Simulation summary

Formula & Symmetry & Method & Remark & Result \\
\hline
Pd2Si & P-62m & r2SCAN & - & unit cell volume 127.2 Å³; number of formula units Z 3; volume per atom 14.13 Å³ \\
Al2Pt & I4/mcm & EAM (force field) & doubtful: it relaxed to a cell whose proportions differ from the given one's by over 8% & conventional cell volume 200.7 Å³; number of formula units Z 4; volume per atom 16.72 Å³ \\
In7P4Sb3 & R3m & PET-OMAD-S (machine-learned potential) & - & cell volume (hexagonal axes) 1222 Å³; number of formula units Z 3 \\
Sn2GeSiO8 & I-4 & LDA & - & cell volume 239.2 Å³; number of formula units Z 2; volume per atom 9.968 Å³ \\
Al2BiSbTe4 & P2/m & PET-OMAD-S (machine-learned potential) & - & unit cell volume 216.4 Å³; number of atoms in the cell 8 \\
Cr3NiRh12 & P4/mmm & r2SCAN & - & conventional cell volume (16 atoms) 215.0 Å³ \\
LiBeSbO3 & P-1 & r2SCAN & - & unit cell volume (Z = 2) 160.4 Å³ \\
SbTe2 & P-3m1 & r2SCAN+rVV10 & - & cell volume V (3 atoms) 95.43 Å³ \\